Simulation summary

At the r2SCAN meta-GGA level, CsLiFeS2 (cesium lithium iron sulfide) (Cmme, No. 67) shows a distance to the next valence band of its spin of 0.01 eV.
According to r2SCAN meta-GGA, the La-Ni-Rh-In compound La6NiRhIn2 (P-1, No. 2) has a shear modulus of 10.3 GPa, a Young's modulus of 28.7 GPa, a Poisson ratio of 0.39, a density of 6.30 g/cm³ and a hydrostatic bulk modulus of 44.1 GPa.
At the r2SCAN+U level, CuFe3(PO4)4 (Pm) shows a nearest neighbours (P–O) of 1.50 Å, a nearest neighbours (Cu–O) of 1.81 Å and a nearest neighbours (Fe–O) of 1.90 Å.
According to r2SCAN meta-GGA, Sn2Zn2Sb3N (C2, No. 5) has an energy of formation of 0.03 eV per atom.